Computed values

CaBi2Cu2O4Se2 [I4/mmm] by r2SCAN+rVV10 => E_hull 53 meV atom⁻¹, atomization energy per atom 4.20 eV atom⁻¹, density of states at the Fermi level 0.46 per eV per atom, bare electronic specific heat coefficient γ 11.9 mJ/(mol K²), ρ 7.07 g/cm³, E_form (SOC) -1.185 eV atom⁻¹
FeNi2Ir3 [C2/m] by r²SCAN => E_hull 39 meV atom⁻¹, atomization energy per atom 5.94 eV atom⁻¹, density of states at the Fermi level 0.93 per eV per atom, bare electronic specific heat coefficient γ 13.08 mJ/(mol K²), ρ 16.11 g/cm³, E_form (SOC) -0.063 eV atom⁻¹
La2Rh5Zn2Sn [P4/mbm] by r²SCAN => E_hull 40 meV atom⁻¹, atomization energy per atom 4.78 eV atom⁻¹, density of states at the Fermi level 0.43 per eV per atom, bare electronic specific heat coefficient γ 10.1 mJ/(mol K²), ρ 9.74 g/cm³, E_form (SOC) -0.649 eV atom⁻¹
orthorhombic Mg2Ni3Si5 [Cmc21] by r²SCAN => E_hull 85 meV atom⁻¹, atomization energy per atom 4.36 eV atom⁻¹, density of states at the Fermi level 0.25 per eV per atom, bare electronic specific heat coefficient γ 6.0 mJ/(mol K²), ρ 4.50 g/cm³
Y3Mg2Al [P-3m1] by r²SCAN => E_hull 9 meV atom⁻¹, atomization energy per atom 3.47 eV atom⁻¹, density of states at the Fermi level 0.83 per eV per atom, bare electronic specific heat coefficient γ 11.76 mJ/(mol K²), ρ 3.65 g/cm³
tetragonal MgIr2Si2 [P4/nmm] by r²SCAN => E_hull 27 meV atom⁻¹, atomization energy per atom 5.78 eV atom⁻¹, density of states at the Fermi level 0.26 per eV per atom, bare electronic specific heat coefficient γ 3.05 mJ/(mol K²), ρ 9.81 g/cm³, E_form (SOC) -0.703 eV atom⁻¹
tetragonal MgMnRh2 [P4/mmm] by r²SCAN => E_hull 0.0 meV atom⁻¹, atomization energy per atom 4.42 eV atom⁻¹, density of states at the Fermi level 0.59 per eV per atom, bare electronic specific heat coefficient γ 5.60 mJ/(mol K²), ρ 8.29 g/cm³
orthorhombic CrFe14Ir [Cmmm] by r²SCAN => E_hull 14 meV atom⁻¹, atomization energy per atom 4.78 eV atom⁻¹, density of states at the Fermi level 0.49 per eV per atom, bare electronic specific heat coefficient γ 18.2 mJ/(mol K²), ρ 8.85 g/cm³, E_form (SOC) -0.034 eV atom⁻¹
Y6Sb2As3Te [C2/m] by r2SCAN+rVV10 => E_hull 9 meV atom⁻¹, atomization energy per atom 5.29 eV atom⁻¹, density of states at the Fermi level 0.18 per eV per atom, bare electronic specific heat coefficient γ 5.2 mJ/(mol K²), ρ 5.83 g/cm³, E_form (SOC) -1.674 eV atom⁻¹
hexagonal Zr3IrGa3Ge2 [P-62m] by r²SCAN => E_hull 92 meV atom⁻¹, atomization energy per atom 5.17 eV atom⁻¹, density of states at the Fermi level 0.62 per eV per atom, bare electronic specific heat coefficient γ 13.05 mJ/(mol K²), ρ 8.74 g/cm³, E_form (SOC) -0.671 eV atom⁻¹
hexagonal BaCu2Ge [P63/mmc] by r²SCAN => E_hull 79 meV atom⁻¹, atomization energy per atom 3.71 eV atom⁻¹, density of states at the Fermi level 0.38 per eV per atom, bare electronic specific heat coefficient γ 3.64 mJ/(mol K²), ρ 6.34 g/cm³
Rb6ScSe4 [P63mc] by r2SCAN+rVV10 => E_hull 0.0 meV atom⁻¹, atomization energy per atom 3.22 eV atom⁻¹, density of states at the Fermi level 0.14 per eV per atom, bare electronic specific heat coefficient γ 3.7 mJ/(mol K²), ρ 3.44 g/cm³
orthorhombic Sc2Hf2Al [Cmcm] by r²SCAN => E_hull 72 meV atom⁻¹, atomization energy per atom 5.03 eV atom⁻¹, density of states at the Fermi level 0.80 per eV per atom, bare electronic specific heat coefficient γ 9.45 mJ/(mol K²), ρ 7.35 g/cm³, E_form (SOC) -0.155 eV atom⁻¹
MgZr3NiIr2Al2 [Amm2] by r²SCAN => E_hull 28 meV atom⁻¹, atomization energy per atom 5.76 eV atom⁻¹, density of states at the Fermi level 0.57 per eV per atom, bare electronic specific heat coefficient γ 11.97 mJ/(mol K²), ρ 8.51 g/cm³, E_form (SOC) -0.772 eV atom⁻¹
EuNp4N5 [R-3m] by r²SCAN => E_hull 9 meV atom⁻¹, atomization energy per atom 5.88 eV atom⁻¹, density of states at the Fermi level 0.65 per eV per atom, bare electronic specific heat coefficient γ 15.4 mJ/(mol K²), ρ 12.58 g/cm³, E_form (SOC) -1.537 eV atom⁻¹
Y3SnCN [P-3m1] by r²SCAN => E_hull 118 meV atom⁻¹, atomization energy per atom 5.69 eV atom⁻¹, density of states at the Fermi level 0.32 per eV per atom, bare electronic specific heat coefficient γ 4.56 mJ/(mol K²), ρ 5.79 g/cm³, E_form (SOC) -1.024 eV atom⁻¹
TiTa4W [C2/m] by r²SCAN => E_hull 42 meV atom⁻¹, atomization energy per atom 7.41 eV atom⁻¹, density of states at the Fermi level 1.13 per eV per atom, bare electronic specific heat coefficient γ 16.02 mJ/(mol K²), ρ 15.15 g/cm³, E_form (SOC) 0.000 eV atom⁻¹
orthorhombic LaPt4Zn [Cmmm] by r²SCAN => E_hull 0.0 meV atom⁻¹, atomization energy per atom 5.60 eV atom⁻¹, density of states at the Fermi level 0.42 per eV per atom, bare electronic specific heat coefficient γ 5.88 mJ/(mol K²), ρ 14.9 g/cm³, E_form (SOC) -0.878 eV atom⁻¹
Ba2Sr5 [C2/c] by r²SCAN => E_hull 0.0 meV atom⁻¹, atomization energy per atom 1.91 eV atom⁻¹, density of states at the Fermi level 0.44 per eV per atom, bare electronic specific heat coefficient γ 7.28 mJ/(mol K²), ρ 2.86 g/cm³
orthorhombic LiY2Ti2O5S2 [Immm] by r²SCAN => E_hull 46 meV atom⁻¹, atomization energy per atom 6.29 eV atom⁻¹, density of states at the Fermi level 0.15 per eV per atom, bare electronic specific heat coefficient γ 4.1 mJ/(mol K²), ρ 4.21 g/cm³
Mn2ZnC [R3m] by r²SCAN => E_hull 43 meV atom⁻¹, atomization energy per atom 3.95 eV atom⁻¹, density of states at the Fermi level 0.32 per eV per atom, bare electronic specific heat coefficient γ 2.96 mJ/(mol K²), ρ 6.82 g/cm³
tetragonal BaSrZn [P4/mmm] by r²SCAN => E_hull 7 meV atom⁻¹, atomization energy per atom 1.90 eV atom⁻¹, density of states at the Fermi level 0.73 per eV per atom, bare electronic specific heat coefficient γ 5.19 mJ/(mol K²), ρ 3.95 g/cm³
rhombohedral Mg3Pd3Ga [R-3m] by r²SCAN => E_hull 59 meV atom⁻¹, atomization energy per atom 3.51 eV atom⁻¹, density of states at the Fermi level 0.44 per eV per atom, bare electronic specific heat coefficient γ 7.21 mJ/(mol K²), ρ 6.41 g/cm³
rhombohedral Sc4RuRh2Sn [R-3m] by r²SCAN => E_hull 78 meV atom⁻¹, atomization energy per atom 5.38 eV atom⁻¹, density of states at the Fermi level 0.37 per eV per atom, bare electronic specific heat coefficient γ 7.04 mJ/(mol K²), ρ 7.01 g/cm³, E_form (SOC) -0.811 eV atom⁻¹
tetragonal CrPt5As [P4/mmm] by r²SCAN => E_hull 18 meV atom⁻¹, atomization energy per atom 5.28 eV atom⁻¹, density of states at the Fermi level 0.80 per eV per atom, bare electronic specific heat coefficient γ 13.23 mJ/(mol K²), ρ 16.6 g/cm³, E_form (SOC) -0.279 eV atom⁻¹
tetragonal V2IrSi2 [P4/mbm] by r²SCAN => E_hull 76 meV atom⁻¹, atomization energy per atom 5.79 eV atom⁻¹, density of states at the Fermi level 0.38 per eV per atom, bare electronic specific heat coefficient γ 4.45 mJ/(mol K²), ρ 8.43 g/cm³, E_form (SOC) -0.621 eV atom⁻¹
tetragonal BaNdCo2O5 [P4/mmm] by r2SCAN+U => E_hull 15 meV atom⁻¹, density of states at the Fermi level 0.11 per eV per atom, bare electronic specific heat coefficient γ 2.34 mJ/(mol K²), ρ 6.74 g/cm³, total moment (4f moments not included) 0.00 μB per formula unit
BaAg2SnTe4 [I222] by r2SCAN+rVV10 => E_hull 35 meV atom⁻¹, atomization energy per atom 3.39 eV atom⁻¹, density of states at the Fermi level 0.03 per eV per atom, bare electronic specific heat coefficient γ 0.56 mJ/(mol K²), ρ 6.08 g/cm³, E_form (SOC) -0.625 eV atom⁻¹
rhombohedral HfTiNi2 [R-3m] by r²SCAN => E_hull 62 meV atom⁻¹, atomization energy per atom 5.48 eV atom⁻¹, density of states at the Fermi level 0.52 per eV per atom, bare electronic specific heat coefficient γ 4.92 mJ/(mol K²), ρ 9.52 g/cm³, E_form (SOC) -0.392 eV atom⁻¹
orthorhombic HfTi2 [Cmcm] by r²SCAN => E_hull 55 meV atom⁻¹, atomization energy per atom 5.21 eV atom⁻¹, density of states at the Fermi level 0.88 per eV per atom, bare electronic specific heat coefficient γ 6.21 mJ/(mol K²), ρ 7.99 g/cm³, E_form (SOC) 0.035 eV atom⁻¹
YAuGa [Imm2] by r²SCAN => E_hull 0.0 meV atom⁻¹, atomization energy per atom 4.38 eV atom⁻¹, density of states at the Fermi level 0.30 per eV per atom, bare electronic specific heat coefficient γ 2.13 mJ/(mol K²), ρ 9.56 g/cm³, E_form (SOC) -0.947 eV atom⁻¹
orthorhombic Mg8PtIn2 [Immm] by r²SCAN => E_hull 14 meV atom⁻¹, atomization energy per atom 2.48 eV atom⁻¹, density of states at the Fermi level 0.33 per eV per atom, bare electronic specific heat coefficient γ 8.6 mJ/(mol K²), ρ 4.40 g/cm³, E_form (SOC) -0.284 eV atom⁻¹